DFT results

Compound	Symmetry	Method	σ/τ (undoped, 900 K) [×10¹⁸ per Ω m s]
cubic Ga3InN4	P-43m, no. 215	r2SCAN with spin–orbit coupling	0.0024